| Crystal | Symmetry | Case | Theory | Remark | Result |
|---|---|---|---|---|---|
| MnO6SeSr | P312, #149 | - | r2SCAN+U | - | shear modulus 58.9 GPa; modulus of elasticity 152 GPa; negative ratio of transverse to axial strain 0.29; mass per unit volume 4.67 g/cm^3; bulk modulus B 112 GPa; universal anisotropic index 1.1 |
| W3Te4Se2 | P-6m2 | - | r2SCAN+rVV10 | - | electron effective mass in the ab plane 0.31 m0 |
| Ca2S5Sb2 | P2_1/c, #14 | - | r2SCAN+rVV10 | - | 5s orbital population per Sb atom (occupied states) 1.8; VBM-referenced center of mass of the occupied Sb 5s partial DOS -8.35 eV; 5p orbital population per Sb atom (occupied states) 2.5; 3p orbital population per S atom (occupied states) 4.9; VBM-referenced center of mass of the occupied S 3p partial DOS -2.40 eV |
| Bi2GeSe4 | R-3m, #166 | p-type conduction | r2SCAN with spin–orbit coupling | The undoped crystal's own electrons and holes change the coefficient by 10 μV/K or more up to 10¹⁹ per cm³ at 600 K and up to 10²⁰ at 900 K, and the second set's often at heavier doping and lower temperature too. Those values hang on the gap, and on giving electrons and holes the same relaxation time. r2SCAN usually makes a gap too narrow. HSE06 gives these bands a gap of 0.33 eV | Seebeck coefficient α for a doping density of 1e+18/cm³ at 600 K 100 μV/K; Seebeck coefficient α for a doping density of 1e+19/cm³ at 600 K 375 μV/K; Seebeck coefficient α for a doping density of 1e+20/cm³ at 600 K 263 μV/K; Seebeck coefficient α for a doping density of 1e+21/cm³ at 600 K 122 μV/K |
| ordered Hg0.5Cd0.5S | I-42d, #122 | - | r2SCAN+rVV10 | - | hydrogenic donor binding energy 5.6 meV; donor Bohr radius 90.4 angstrom; static permittivity εs in the screened Coulomb potential of a point charge 14.3 |
| MnSn2Ti6 | P-62m, #189 | - | DFT (r2SCAN) | - | magnetic moment per atom 0.00 μB/atom |
| ZrCo2 | P63/mmc | - | DFT (r2SCAN) | - | Js 0.64 T; spin polarisation at the Fermi level -37 % |
| Ni2TaAl | Fm-3m | gap: HSE06, wavelength: 365, period: 100, width: 30, height: 150 | PBEsol, with independent particles | - | film refractive index at 365 nm 3.95; film extinction coefficient at 365 nm 2.94 |
| Al2CuY | R-3m, #166 | - | DFT (r2SCAN) | - | ρλ product along the least favorable axis 25.2 ×10⁻¹⁶ Ω m² |
| AuBiCa | P6_3mc, #186 | under biaxial strain of +3% in the (0001) plane, other dimensions fixed | DFT (LDA) | - | electronic density of states near the Fermi level (within about 0.2 eV) 0.222 states/eV per atom |
| Cu2HgSSiTe3 | Cm, #8 | conduction electrons | HSE06 with spin–orbit coupling | - | Seebeck coefficient α for a doping density of 1e+18/cm³ at 300 K -290 μV/K; Seebeck coefficient α for a doping density of 1e+19/cm³ at 300 K -123 μV/K; Seebeck coefficient α for a doping density of 1e+20/cm³ at 300 K -45 μV/K |
| AgAuCo4Zr6 | I4/mmm, #139 | uniaxially strained by +1% along [001], zero transverse strain | DFT (r2SCAN) | - | average nearest-neighbor distance 2.761 angstrom; minimum first-shell coordination distance d_min of Zr 2.692 angstrom; largest Zr–ligand distance in the first coordination shell 3.170 angstrom |
| NbRh2Si | P4/mmm, #123 | - | DFT (r2SCAN) | - | N_4d(EF) of Rh in states/(eV·Rh atom) 0.34; N_4d(EF) of Nb in states/(eV·Nb atom) 0.79; N_3p(EF) of Si in states/(eV·Si atom) 0.057 |
| AuBa2O3 | Cmcm, #63 | - | DFT (r2SCAN) | - | E_hull 0.0 meV per atom; atomization energy per atom 4.77 eV per atom; mass per unit volume 7.77 g/cm^3; ΔHf (incl. SOC) -2.106 eV per atom |
| Li2PdO2 | Immm | F on O's site, in the growth that favours it most | r2SCAN with HSE06 band edges | - | defect formation energy at the valence band maximum (q = +1) 0.61 eV; defect formation energy at the valence band maximum (q = 0) 2.28 eV; defect formation energy at the valence band maximum (q = -1) 4.55 eV |
| lanthanum tantalum oxynitride | Pmc2_1, #26 | - | DFT (r2SCAN) | - | energy separation between the two highest valence bands 0.00 eV |
| CsNaNbCl6 | P-31c | - | r2SCAN+rVV10 | - | electron effective mass in the ab plane 4.8 m0; effective electron mass in the c direction 14 m0 |
| SSc5Sn3 | P6_3/mcm, #193 | - | DFT (r2SCAN) | - | formation energy from the elements -1.11 eV per atom |
| calcium selenogallate | I422, #97 | - | r2SCAN+rVV10 | - | effective mass of electrons 0.33 m0 |
| Ge2MnSc2 | P4/mbm, #127 | - | DFT (r2SCAN) | - | second-order elastic constant C11 155 GPa; second-order elastic constant C12 36.0 GPa; second-order elastic constant C13 63.6 GPa; second-order elastic constant C33 176 GPa; second-order elastic constant C44 86.7 GPa; second-order elastic constant C66 78.2 GPa |
| S4SnTi | P2/m, #10 | - | r2SCAN+rVV10 | - | plasma frequency 0.49 eV; r.m.s. Fermi speed 1.87 ×10⁵ m/s; ρ·λ 430 ×10⁻¹⁶ Ω m²; smallest principal plasma frequency 0.41 eV; Drude plasma energy (maximum over directions) 0.54 eV; resistivity scaling figure of merit ρλ for the best axis 305 ×10⁻¹⁶ Ω m² |
| Ca2CeHfP4 | P2/m, #10 | - | DFT (r2SCAN) | - | electric field gradient (EFG) Vzz at hafnium nuclei -5.39 ×10²¹ V/m²; quadrupole asymmetry parameter for hafnium 0.09; magnitude of CQ(Hf) 439 MHz; highest NQR transition frequency for Hf 94.0 MHz |
| černýite (copper cadmium tin sulphide) | - | conduction electrons | r2SCAN with spin–orbit coupling | The undoped crystal's own electrons and holes change the coefficient by 10 μV/K or more up to 10¹⁸ per cm³ at 600 K and up to 10¹⁹ at 900 K, and the second set's often at heavier doping and lower temperature too. Those values hang on the gap, and on giving electrons and holes the same relaxation time. r2SCAN usually makes a gap too narrow. HSE06 gives these bands a gap of 1.07 eV | peak τ-scaled power factor σS²/τ at 300 K 1.0 ×10¹⁰ W/(m K² s); peak τ-scaled power factor σS²/τ at 600 K 3.2 ×10¹⁰ W/(m K² s); peak τ-scaled power factor σS²/τ at 900 K 8.5 ×10¹⁰ W/(m K² s) |
| ordered RbCd0.5Zn0.5Sb | P-6m2, #187 | - | PET-MAD-S 1.6+D3(BJ) (machine-learned potential) | - | B0 27 GPa |